DFT results

[r²SCAN] Gd3CuSiS7 (P63), at 300 K: frequency below which heat is carried in 100 nm grains (50%) = 44 cm-1, frequency below which heat is carried in 100 nm grains (90%) = 115 cm-1
[HSEsol] Ge3Te4 (R-3m): calculated band gap = 0.0 eV
[r²SCAN] TiFeNi2 (P4/mmm): absorption of a small sphere in water (400 to 700 nm) = 9.1 μm²/μm³, absorption of a small sphere in water (700 to 1350 nm) = 2.6 μm²/μm³
[r²SCAN] ordered Ba0.2Sr0.8TiO3 (P4/mmm): electron mass (in the ab plane) = 0.68 m_e, electron mass (along c) = 0.80 m_e
[GGA-PBEsol] La6As5Te (C2/m): calculated band gap = 0.0 eV
[r²SCAN] Cr4C3N(102) surface (Fmm2), spin polarization neglected: surface energy = 3.6 J/m²
[r²SCAN] Han purple (BaCuSi2O6) (I4/mmm): calculated least direct gap = 2.00 eV
[r²SCAN] CaNiZn2 (Cmcm): width of hyperbolic range = 0.00 eV, mean interband ε2 from 800 to 2500 nm = 34
[r²SCAN] SrScMgPt2 (I-4m2): states at the Fermi level per eV per atom of its element (Sr 4d) = 0.32, states at the Fermi level per eV per atom of its element (Sc 3d) = 0.69, states at the Fermi level per eV per atom of its element (Pt 5d) = 0.10
[r²SCAN] EuY3V4O16 (C222): formation energy = -3.2 eV per atom
[HSE] a-Ge0.3333O0.6667, point defect W_Ge, site-averaged (remark: this method failed its lab check; a learned potential made the glass): effective correlation energy U (charge +1) = 0.45 eV, effective correlation energy U (charge 0) = 1.55 eV
[r2SCAN+SOC] Ga2Se5 (C2/m), free carriers (electrons): highest power factor over relaxation time (with a coefficient of at least 100 microvolt per K, 300 K) = 6.2 ×10¹⁰ W/(m K² s)
[r2SCAN with HSE06 band edges] β-Ga2O3(100) contacted by ErH2 (remark: this method failed its lab check; 4f levels left out): electron barrier = 0.02 eV, hole barrier = 4.17 eV
[LDA] Fe9Co2Pt (P4/mmm): bulk modulus = 229 GPa
[r2SCAN with HSE06 band edges] Cu2AlBS4 (I-4), Ni on Cu's site, site 2c at 0 0.5 0.25: unpaired electrons (charge +1) = 2, unpaired electrons (charge 0) = 1, unpaired electrons (charge -1) = 0.00
[r²SCAN] ordered In0.4Al0.6N (R3m), biaxial ε∥ = -1%, (0001) plane (remark: without LO-TO splitting): highest zone-center phonon = 857 cm⁻¹